DFT results

Crystal & Space group & Functional & Remark & Result \\
\hline
rhombohedral Ca$_{4}$O$_{3}$ & R$\bar{3}$m & DFT (r2SCAN) & - & unit cell volume (hexagonal axes) 353.4 Å³; number of formula units Z 3 \\
Mo2TcGe3Si3 & Cmme & DFT (r2SCAN) & - & unit cell volume 533.9 Å³; number of atoms in the cell 36 \\
tetragonal SrCu$_{2}$O$_{2}$ & I4$_{1}$/amd & rigid-ion Morse (force field) & doubtful: it relaxed to a cell whose proportions differ from the given one's by over 8% & unit cell volume (20 atoms) 273.3 Å³ \\
tetragonal Pd$_{8}$Pt$_{11}$Zn$_{5}$ & P4/mmm & DFT (r2SCAN) & - & unit cell volume (Z = 1) 352.3 Å³ \\
rhombohedral CaAl$_{2}$ZrO$_{6}$ & R32 & r²SCAN+rVV10 & - & unit cell volume (hexagonal axes, 30 atoms) 292.4 Å³ \\
cubic Cu$_{2}$NiBi & Fm$\bar{3}$m & SevenNet-l3i5 (machine-learned potential) & - & unit cell volume 246.8 Å³; number of formula units Z 4; volume per atom 15.42 Å³ \\
tetragonal SrMnZnGe$_{2}$ & I$\bar{4}$m2 & DFT (r2SCAN) & - & unit cell volume 202.3 Å³; number of atoms in the cell 10 \\
monoclinic CuCr$_{2}$S$_{4}$ & C2/m & DFT-PBEsol & not the ground state & unit cell volume 202.7 Å³; number of atoms in the cell 14 \\
B20 PtAl & P2$_{1}$3 & DFT-PBEsol & - & unit cell volume 115.4 Å³; number of atoms in the cell 8 \\
tetragonal V$_{3}$WC$_{4}$ & P4/mmm & DFT-PBEsol & - & unit cell volume (Z = 1) 73.47 Å³; volume per atom 9.184 Å³ \\
triclinic C$_{18}$H$_{10}$Cl$_{2}$O$_{2}$S$_{2}$ & P$\bar{1}$ & PET-MAD-S 1.6+D3(BJ) (machine-learned potential) & - & unit cell volume (Z = 1) 379.1 Å³ \\
orthorhombic TbPrCr$_{7}$P$_{4}$ & Pmn2$_{1}$ & DFT-PBE & - & unit cell volume 388.7 Å³; number of atoms in the cell 26; volume per atom 14.95 Å³ \\